Ti2HfCN2 (I4mm) | GGA-PBEsol | unit cell volume 123.7 Å³ | number of atoms in the cell 12 | volume per atom 10.31 Å³
Au2SbTe (R-3m) | r²SCAN | unit cell volume (hexagonal axes, 12 atoms) 283.2 Å³
KNaPtH4 (Pmmm) | HSE | unit cell volume (7 atoms) 108.2 Å³
Ca6Ag2NS (P21/c) | r²SCAN+rVV10 | unit cell volume (20 atoms) 513.6 Å³ | volume per atom 25.68 Å³
Cs2NbI2Cl4 (I4/mmm) | r²SCAN+rVV10 | unit cell volume 617.8 Å³ | number of formula units Z 2
Hf2NbHS6 (R3m) | r²SCAN+D4 | unit cell volume (hexagonal axes) 586.8 Å³ | number of formula units Z 3
GeBiGaTe4 (C2/m) | rVV10 | unit cell volume (Z = 4) 883.1 Å³ | volume per atom 31.54 Å³
Ba3V2O8 (R-3m) | HSE | unit cell volume (hexagonal axes, Z = 3) 620.6 Å³